Ba<sub>2</sub>Li<sub>3</sub>N<sub>4</sub>Nb in #15 was studied in PBEsol, where its E<sub>form</sub> equals -0.94 eV per atom.
Within r²SCAN, Sc3HfZr4 in Pmm2 is found to have an unscreened Drude plasma frequency ħω_p of 3.12 eV, a minimum unscreened plasma energy over polarizations of 2.44 eV, a first (lowest) plasmon energy of 15.13 eV, a total solar absorptance of an opaque surface of 43 %, a T<sub>vis</sub> of a 10 nm film of 21 % and a hyperbolic window width of 0.00 eV.
Within r²SCAN, B<sub>2</sub>Ba<sub>2</sub>O<sub>6</sub>Sr in #12 (for T = 300 K) is found to have a κ<sub>L</sub> along a of 2.4 W m⁻¹ K⁻¹, a κ<sub>ph</sub> ∥ b of 1.7 W m⁻¹ K⁻¹ and a κ<sub>L</sub>,c of 1.6 W m⁻¹ K⁻¹.
Within r²SCAN, AuLa<sub>2</sub>O<sub>4</sub> in #64 is found to have a calculated band gap with SOC of 0.00 eV.
Within r²SCAN, Be<sub>17</sub>W<sub>2</sub> in #166 is found to have an interband ε<sub>2</sub> averaged over 800–2500 nm of 41.
O<sub>6</sub>Sr<sub>2</sub>TaZn in #12 was studied in HSE06, where its highest O on-site moment magnitude within atom-centered spheres equals 0.18 μ_B and its highest Zn on-site moment magnitude within atom-centered spheres equals 0.12 μ_B.
Within r²SCAN, F<sub>6</sub>GaInMg in #149 is found to have a calculated dE_g^dir/d ln V of 3.41 eV and a bulk modulus of 39.0 GPa.
The (111) surface plane of BiLiPd in #216 was studied in r²SCAN, where its surface energy equals 0.67 J/m².
2H-MoSe<sub>2</sub> in #194 (structure from r2SCAN with the rVV10 vdW correction) was studied in G0W0 from r²SCAN, where its calculated band-gap energy equals 1.28 eV. Experimentally, it has a band gap of 1.09 eV (2H, bulk).
TiMo15 in Pm-3m was studied in PBEsol, where its lowest zone-centre optic mode frequency (negative when imaginary) equals 151.1 1/cm.
Within rev-vdW-DF2, CaH in #129 is found to have a mean atomic volume of 20.4 Å³/atom.
Within MS1, AlLaO<sub>8</sub>Ta<sub>2</sub> in #44 is found to have an effective mass of electrons of 1.27 mₑ.